DFT results

1. Ag1 La1 Te2 (space group P4̄2₁m): r2SCAN density ρ 6.17 g/cm³, crystal binding energy relative to isolated atoms 4.01 eV per atom
2. cadmium(II) telluride, (001)-plane biaxial strain: +2%: LAK E_strain 3.513 meV atom⁻¹, average in-plane stress (tensile positive) 0.755 GPa